Task: estimate the r2SCAN result for Ca2GaSn (No. 38).
Answer: optical dielectric constant (real part, 633 nm) 3.8 and dielectric loss factor ε″ at 633 nm wavelength 21

Task: estimate the r2SCAN result for Fe3Rh2 (No. 123).
Answer: optical dielectric constant (real part, 633 nm) 6.8 and dielectric loss factor ε″ at 633 nm wavelength 28

Q: What does r2SCAN give for GaLa2P3Pd4 (No. 115)?
A: The optical dielectric constant (real part, 633 nm) is -1.3 and the dielectric loss factor ε″ at 633 nm wavelength is 13.

Q: What does r2SCAN+rVV10 give for BiRh2Te3 (P-3m1)?
A: The optical dielectric constant (real part, 633 nm) is -0.44 and the dielectric loss factor ε″ at 633 nm wavelength is 20.

Q: What does r2SCAN give for GaIn5Pd6 (No. 65)?
A: The optical dielectric constant (real part, 633 nm) is -4.1 and the dielectric loss factor ε″ at 633 nm wavelength is 7.2.

Task: estimate the r2SCAN result for BaMg3Ag (P21/m).
Answer: optical dielectric constant (real part, 633 nm) -13 and dielectric loss factor ε″ at 633 nm wavelength 15

Task: estimate the r2SCAN result for PPtYb (No. 187).
Answer: dielectric loss factor ε″ at 633 nm wavelength 12

Q: What does r2SCAN give for Hg4Pt (No. 229)?
A: The optical dielectric constant (real part, 633 nm) is -10 and the dielectric loss factor ε″ at 633 nm wavelength is 25.

Q: What does r2SCAN give for IrMgPdY (No. 216)?
A: The optical dielectric constant (real part, 633 nm) is -10 and the dielectric loss factor ε″ at 633 nm wavelength is 11.

Task: estimate the r2SCAN result for Mg3In2Ga2 (P-1).
Answer: optical dielectric constant (real part, 633 nm) -33 and dielectric loss factor ε″ at 633 nm wavelength 30

Q: What does r2SCAN give for PdSi3Y2 (No. 69)?
A: The optical dielectric constant (real part, 633 nm) is 7.0 and the dielectric loss factor ε″ at 633 nm wavelength is 19.

Q: What does r2SCAN give for IrNTi3 (No. 74)?
A: The optical dielectric constant (real part, 633 nm) is 2.4 and the dielectric loss factor ε″ at 633 nm wavelength is 17.

Q: What does r2SCAN give for Ti2CrIr2AgAl2 (P-4m2)?
A: The optical dielectric constant (real part, 633 nm) is 9.8 and the dielectric loss factor ε″ at 633 nm wavelength is 23.

Q: What does r2SCAN give for MgCoPd6 (P4/mmm)?
A: The optical dielectric constant (real part, 633 nm) is -11 and the dielectric loss factor ε″ at 633 nm wavelength is 19.

Task: estimate the r2SCAN result for Mn2RhRu (No. 123).
Answer: optical dielectric constant (real part, 633 nm) -6.6 and dielectric loss factor ε″ at 633 nm wavelength 22

Task: estimate the r2SCAN result for Hf2MgP3 (No. 164).
Answer: optical dielectric constant (real part, 633 nm) 6.9 and dielectric loss factor ε″ at 633 nm wavelength 8.1